According to DFT-r2SCAN, Sc<sub>5</sub>NbZn<sub>4</sub> (space group No. 123) has an absorption of a small sphere in water (400 to 700 nm) of 17 μm²/μm³ and an absorption of a small sphere in water (700 to 1350 nm) of 7.7 μm²/μm³.
At the DFT-r2SCAN level, La<sub>2</sub>RhPt<sub>3</sub>Sb<sub>4</sub> (space group No. 115) shows an absorption of a small sphere in water (400 to 700 nm) of 17 μm²/μm³ and an absorption of a small sphere in water (700 to 1350 nm) of 6.9 μm²/μm³.
At the DFT-r2SCAN level, CuSi<sub>2</sub>P<sub>3</sub> (space group No. 44) shows an absorption of a small sphere in water (400 to 700 nm) of 2.9 μm²/μm³ and an absorption of a small sphere in water (700 to 1350 nm) of 0.45 μm²/μm³.
According to DFT-r2SCAN, Ca<sub>2</sub>PdPt<sub>3</sub>Ga<sub>4</sub> (space group No. 115) has an absorption of a small sphere in water (400 to 700 nm) of 28 μm²/μm³ and an absorption of a small sphere in water (700 to 1350 nm) of 4.2 μm²/μm³.